Calculated properties

formula; space group; system; theory; binding energy for single-C insertion [eV]; lattice volume expansion due to a single carbon interstitial [Å^3]; change in total magnetization of the cell upon insertion of one C atom [Bohr magnetons]
monoclinic HfZr5N5; C2/m; C_{i}; r2SCAN meta-GGA; 2.16; 1.8; 0.00